Simulation summary

According to r2SCAN+rVV10, C$_{10}$H$_{12}$AgAsF$_{6}$N$_{4}$ in C2/c, #15 has an energy above the convex hull of 196 meV per atom, an energy of cohesion of 4.59 eV atom⁻¹ and a crystal density of 2.40 g/cc. According to r2SCAN, Fr$_{2}$AgF$_{6}$ in I4/mmm, #139 (remark: has imaginary modes; without LO-TO splitting) has a highest-frequency Γ mode without LO–TO splitting of 611 cm^-1. According to r2SCAN, Sr$_{3}$RhTi$_{2}$O$_{9}$ in P4/mmm, #123 has a mean atomic volume of 12.0 Å3/atom. According to r2SCAN, CuAu$_{12}$Zn$_{7}$ in R-3, #148 has a NN Cu–Au separation of 2.61 angstrom and a NN Au–Zn separation of 2.65 angstrom. At the r2SCAN with HSE06 band edges level, substitutional sulfur on the oxygen site in ZrP$_{2}$O$_{7}$ (zirconium diphosphate) in Pnnm, #58 (Wyckoff position 8h (0.2, 0.93, 0.27)) (remark: further charges may be stable; The perfect crystal gains by a distortion that a defect or a carrier set off in another calculation, so it is probably unstable at 0 K, and these numbers are for the undistorted form) shows an emission FWHM at room temperature for electron capture in charge state +1 of 0.74 eV. According to r2SCAN, YMn5Al7 in Cm has an Y-4d N(E$_{F}$) per eV per Y atom of 0.56, a Mn-3d N(E$_{F}$) per eV per Mn atom of 0.82 and an Al-3p N(E$_{F}$) per eV per Al atom of 0.24. At the r2SCAN level, Ba$_{2}$Zn$_{4}$In$_{3}$Ge in P-4m2, #115 shows a C11 of 72.6 GPa, a C12 of 30.2 GPa, a C13 of 37.4 GPa, a C33 of 74.8 GPa, a C44 of 16.9 GPa and a C66 of 24.5 GPa. According to r2SCAN+rVV10, C12H24N2O2 in P21/c has a C11 of 34.5 GPa, a C12 of 4.7 GPa, a C13 of 19.1 GPa, a C22 of 17.0 GPa, a C23 of 10.3 GPa and a C33 of 28.3 GPa. At the PBEsol level, Y$_{2}$TiRh$_{3}$ in P4/mmm, #123 shows a product of resistivity and electron mean free path in the ab plane of 13.73 10⁻¹⁶ Ω m², a ρλ along the c-axis of 10.57 10⁻¹⁶ Ω m², a Poisson's ratio ν$_{H}$ in the Hill approximation of 0.362, a polycrystalline longitudinal elastic wave velocity v$_{l}$ of 4.838 km s⁻¹, an aggregate shear-wave velocity V$_{S}$ of 2.248 km s⁻¹ and an elastic Debye temperature θ$_{D}$ of 289.4 K. According to r2SCAN+rVV10, Ba$_{2}$GeTe$_{2}$Se$_{2}$ in P2$_{1}$/m, #11 (T = 600 K) has a Λ$_{median}$ of heat-carrying phonons of 8.9 nm, a median v$_{g}$ of heat-carrying phonons of 1.5 km s⁻¹ and a median relaxation time of heat-carrying phonons of 4.8 ps. According to the Boltzmann equation for a metal (r2SCAN, scaled by Ziman's formula, with PBEsol's spin-orbit correction), W2AlB2 in P4/mbm has a Ziman resistivity ρ$_{e}$-ph at T = 77 K (r²SCAN plus SOC correction, if any) of 1.59 uOhm cm. At the SOGGA level, Zr$_{3}$Ti$_{2}$Cu in P4/mmm, #123 shows an electronic density of states near the Fermi level (within about 0.4 eV) of 1.160 states/eV per atom. According to r2SCAN+rVV10, In(101) (I4/mmm) deposited on TiH$_{2}$(101) (I4/mmm), lattice match 3 has an ideal work of separation of 1.43 J m-2, a minimum atom–atom distance between film and substrate of 2.59 angstrom and a contact potential difference Φ(In) − Φ(TiH$_{2}$) of -0.131 eV. At the r2SCAN+rVV10 with HSE06 band edges level, interstitial hydrogen in L-antimony(III) oxyfluoride (at the chemical potential limit most favorable to the defect) shows a ΔE$_{f}$(q = +1) with the Fermi energy at the VBM of -0.88 eV and a ΔE$_{f}$(q = -1) with the Fermi energy at the VBM of 4.03 eV. According to r2SCAN, Ca3Mg2Cu7 in R-3m has an electric field gradient (EFG) V$_{zz}$ at magnesium nuclei of -1.00 ×10²¹ V/m², a η of the EFG at Mg of 0.00, a magnitude of C$_{Q}$(Mg) of 4.83 MHz and a highest Mg NQR frequency of 1.45 MHz. At the r2SCAN level, BaSn$_{2}$F$_{11}$ in Cmmm, #65 shows a valence band effective density of states N$_{v}$ at room temperature of 4.1e+20 per cm³, an energy offset ΔE to the next same-spin valence band of 0.01 eV and a magnitude of the VBM offset between spin channels of 0.00 eV.